Simulation summary

rhombohedral ScBiO$_3$ [#148], neutral Bi vacancy (VBi), 30-atom supercell
functional: r²SCAN
remark: doubtful
net spin moment of the cell: 0.420 μB
largest spin moment on one atom: 0.072 μB

Ta3WS7Se [Cm], neutral S interstitial, 36-atom cell
functional: rVV10
density of states within about 0.4 eV of the Fermi level: 0.513 states/eV per atom

orthorhombic Y$_2$MgCu [#63]
functional: r²SCAN
volume: 24.6 Å³/atom

monoclinic DyMoO$_4$Cl [#12]
functional: r²SCAN
hole mass (along c): 0.57 m_e

Sc3Zn3Ga2 [Cmcm]
functional: r²SCAN
electrons per atom (filled shells, Ga 4p): 3.2
band centre from the Fermi level (filled shells, Ga 4p): -2.65 eV

ZrHTeBr [R3m]
functional: r2SCAN+rVV10
electron density of states mass: 3.2 m_e
effective density of conduction states at 300 K: 1.4e+20 per cm³
distance to the next conduction band: 0.46 eV
hole mass: 0.76 m_e
hole density of states mass: 2.9 m_e
effective density of valence states at 300 K: 1.3e+20 per cm³

tetragonal U$_3$Si, under biaxial strain of +0.8% in the (100) plane
functional: GGA-PBEsol
computed band gap: 0.00 eV
measured: unstrained U3Si (I4/mcm): band gap 0 eV (metallic, no gap)

BaAuGe3 [I4mm]
functional: r²SCAN
plasma energy (a): 5.8 eV
plasma energy (c): 2.4 eV

Mg0.125Zn0.875O/Cd0.0625Zn0.9375O on GaN(10−10)
functional: HSE06 + SOC
electron barrier from the first layer into the second: -0.301 eV
computed first layer's gap: 2.742 eV
computed second layer's gap: 2.294 eV

hexagonal LiAu$_3$Sn$_4$ [#186]
functional: r²SCAN
states at Fermi level with spin-orbit coupling: 0.28 per eV per atom

tetragonal Cr$_2$Al [#140]
functional: MACE-MPA-0 (machine-learned potential)
volume: 13.5 Å³/atom

tetragonal CuGa$_3$As$_2$Te$_2$ [#115]
functional: r2SCAN+rVV10
energy of formation: -0.36 eV/atom